First-principles data

Calculations on YNi4Ga2Al (space group R-3m) with DFT (r2SCAN) yield a heat of formation of -0.51 eV atom⁻¹.

Calculations on RhMg (space group P4/nmm) (NSP calculation) with DFT (r2SCAN) yield a heat of formation of -0.18 eV atom⁻¹.

With hybrid DFT (HSE06), we obtain for CdBa2 (space group I4/mmm) (remark: doubtful: it includes the strain energy of another functional's geometry) a heat of formation of -0.24 eV atom⁻¹.

With DFT (r2SCAN), we obtain for AuPd8As2 (space group C2/m) a heat of formation of -0.26 eV atom⁻¹.

Calculations on KBiSe2 (space group R-3m) with RPBE yield a heat of formation of -0.75 eV atom⁻¹.

With DFT (r2SCAN), we obtain for ScTiSi (space group P4/nmm) a heat of formation of -0.74 eV atom⁻¹.

Calculations on Cr3Ti3CN5 (space group P3m1) with DFT (PBEsol) yield a heat of formation of -1.10 eV atom⁻¹.

Calculations on Cu2PtLa8 (space group C2/m) with DFT (r2SCAN) yield a heat of formation of -0.28 eV atom⁻¹.